First-principles data

At the DFT-r2SCAN level, Mn<sub>6</sub>AlSi in P4/mmm, No. 123 shows a volume of the unit cell (8 atoms) of 101.4 Å³ and a volume per atom of 12.67 Å³.

According to DFT-r2SCAN, B<sub>2</sub>NP in P3m1, No. 156 has a cell volume V of 35.14 Å³ and a number of atoms in the cell of 4.

According to DFT-r2SCAN, Pd<sub>3</sub>Ge in I4/mmm, No. 139 has a volume of the conventional unit cell (Z = 2) of 117.9 Å³.

At the DFT-PBE level, NaAg<sub>2</sub> in Fd-3m, No. 227 shows a unit cell volume (Z = 8) of 523.4 Å³ and a volume per atom of 21.81 Å³.

At the MACE-MPA-0 (machine-learned potential) level, NiAl<sub>2</sub> in I4/mcm, No. 140 shows a volume of the unit cell of 167.4 Å³, a number of formula units Z of 4 and a volume per atom of 13.95 Å³.

At the DFT-r2SCAN level, CrVO4-type titanium orthosilicate shows a unit cell volume of 261.8 Å³ and a number of atoms in the cell of 24.

At the DFT-r2SCAN level, SnSiO<sub>4</sub> in Cmmm, No. 65 shows a unit cell volume (12 atoms) of 118.6 Å³.

At the DFT-r2SCAN level, V<sub>4</sub>ZnGaC<sub>2</sub> in P-6m2, No. 187 shows a unit-cell volume (Z = 1) of 94.48 Å³ and a volume per atom of 11.81 Å³.

According to DFT-PBEsol, CsLiTa<sub>2</sub>O<sub>6</sub> in Pmm2, No. 25 has a cell volume of 177.9 Å³ and a number of formula units Z of 1.

According to DFT-r2SCAN, Co<sub>4</sub>Al<sub>3</sub>Ni in Immm, No. 71 has a volume of the unit cell of 184.9 Å³ and a number of atoms in the cell of 16.

At the DFT-r2SCAN level, magnesium phosphate in R-3m, No. 166 shows a cell volume V (hexagonal axes) of 380.6 Å³ and a number of atoms in the cell of 39.

At the rVV10 level, C<sub>8</sub>H<sub>24</sub>Ga<sub>2</sub>N<sub>2</sub> in P2<sub>1</sub>/c, No. 14 shows a unit-cell volume (Z = 2) of 629.2 Å³.

At the r²SCAN+rVV10 level, LiTlTeCl<sub>6</sub> in P312, No. 149 shows a unit cell volume of 259.8 Å³, a number of atoms in the cell of 9 and a volume per atom of 28.87 Å³.

According to PET-OMAD-S (machine-learned potential), Ti<sub>2</sub>CN in R-3m, No. 166 has a unit cell volume (hexagonal axes) of 114.7 Å³ and a number of atoms in the cell of 12.

According to DFT-r2SCAN, Ba4Au2Sc2HfO8 in I4/mmm has a unit-cell volume of 596.0 Å³, a number of formula units Z of 2 and a volume per atom of 17.53 Å³.

At the DFT (LDA) level, SnSiGe2 in R3m shows a unit-cell volume (hexagonal axes) of 285.3 Å³, a number of formula units Z of 3 and a volume per atom of 23.78 Å³.

According to DFT-r2SCAN, CsRb<sub>2</sub>CrF<sub>6</sub> in Fm-3m, No. 225 has a unit cell volume of 806.7 Å³ and a number of atoms in the cell of 40.

According to DFT-r2SCAN, RhGa3 in P42/mnm has a conventional cell volume (16 atoms) of 277.3 Å³.

According to r²SCAN+U, beryllium aluminate in Pnma, No. 62 has a volume of the unit cell of 227.6 Å³, a number of atoms in the cell of 28 and a volume per atom of 8.130 Å³.

According to DFT-r2SCAN, CaAg2AlSe4 in I222 has a unit cell volume of 382.4 Å³ and a number of atoms in the cell of 16.

According to r²SCAN+rVV10, BaSn<sub>2</sub>S<sub>2</sub> in P-3m1, No. 164 has a unit-cell volume of 171.8 Å³ and a number of formula units Z of 1.

At the DFT-PBEsol level, SnSi6C in P-42m shows a cell volume V of 148.1 Å³ and a number of formula units Z of 1.

According to DFT-r2SCAN, TaNiOs2 in Ama2 has a unit cell volume (Z = 4) of 225.6 Å³.

According to DFT-PBE, hafnium germanate in P-4m2, No. 115 has a volume of the unit cell (Z = 1) of 65.10 Å³.

At the DFT-PBEsol level, Sr<sub>2</sub>ScBiO<sub>6</sub> in I4/m, No. 87 shows a unit-cell volume of 273.3 Å³ and a number of formula units Z of 2.

According to GFN1-xTB (tight binding), Nb3ReS4Se4 in P3m1 has a unit cell volume of 204.1 Å³, a number of atoms in the cell of 12 and a volume per atom of 17.01 Å³.

According to DFT-r2SCAN, MgSc<sub>2</sub>SiSe<sub>6</sub> in R-3, No. 148 has a unit cell volume (hexagonal axes, 30 atoms) of 683.9 Å³ and a volume per atom of 22.80 Å³.

According to DFT-r2SCAN, Co2RhAl3 in Cmmm has a unit cell volume of 143.6 Å³ and a number of atoms in the cell of 12.

According to PET-OMat-S+D3(BJ) (machine-learned potential), layered perovskite Li<sub>2</sub>La<sub>2</sub>Ti<sub>3</sub>O<sub>10</sub> has a unit-cell volume (34 atoms) of 387.4 Å³ and a volume per atom of 11.39 Å³.

At the DFT-r2SCAN level, ZrMn3Zn9 in C2/m shows a unit-cell volume of 388.4 Å³, a number of atoms in the cell of 26 and a volume per atom of 14.94 Å³.

At the DFT-HSE06 level, Zr2NbCo2 in Immm shows a unit-cell volume (10 atoms) of 166.3 Å³ and a volume per atom of 16.63 Å³.

At the r²SCAN+rVV10 level, KZnP in P6<sub>3</sub>/mmc, No. 194 shows a unit cell volume (Z = 2) of 142.2 Å³.